Simulation summary

CuMg30AlO32 in P4/mmm, at 300 K by DFT (r2SCAN) -> phonon frequency below which 50% of the heat is carried for a grain size of 100 nm 187 cm⁻¹, phonon frequency below which 90% of the heat is carried for a grain size of 100 nm 392 cm⁻¹
C16H14K2N6O5 in C2, no. 5 by r2SCAN+rVV10 -> monolayer thickness between outermost atomic centers 16.10 Å, interlayer d-spacing of the bulk 16.49 Å, distance of closest approach between atoms of different layers 2.34 Å
cubic WCdSr2O6 by r2SCAN shifted to the HSE06 gap -> direct absorption edge (α = 10 μm⁻¹) 4.78 eV, direct optical absorption coefficient α at λ = 589 nm 0.00 per μm, ideal PCE at 0.5 μm absorber thickness (direct transitions only) 0.0 %
C12H20ClN5 in P-1, no. 2 by r2SCAN+rVV10 -> per-atom electron population of the occupied Cl(3p) states 5.1, chlorine 3p band centre (filled states only, valence band top at zero) -3.20 eV
Ag2ZnSiO4(010)/BaWO4(101) interface by r2SCAN+rVV10 -> work of interfacial separation 0.79 J/m2, minimum distance across the interface d_min 2.05 Å, dipole potential step across the interface 2.01 eV
CuZnAl in P21/m by DFT (r2SCAN) -> imaginary part of the interband dielectric function at 0.5 eV 131, imaginary part of the interband dielectric function at 0.75 eV 94, imaginary part of the interband dielectric function at 1 eV 65, imaginary part of the interband dielectric function at 1.25 eV 41, imaginary part of the interband dielectric function at 1.5 eV 40, imaginary part of the interband dielectric function at 2 eV 41
AuLiCs2Cl6 in I4/mmm, no. 139 by r2SCAN+rVV10 -> average partial charge on cesium by Bader partitioning 0.88 e, average partial charge on lithium by Bader partitioning 0.91 e, average partial charge on gold by Bader partitioning 0.87 e, average partial charge on chlorine by Bader partitioning -0.59 e
CaMgRu2Ge2 in P4mm by DFT (r2SCAN) -> mean Bader basin volume V_Bader of Ca 14.0 Å3, mean Bader basin volume V_Bader of Mg 7.8 Å3, mean Bader basin volume V_Bader of Ru 20.2 Å3, mean Bader basin volume V_Bader of Ge 25.7 Å3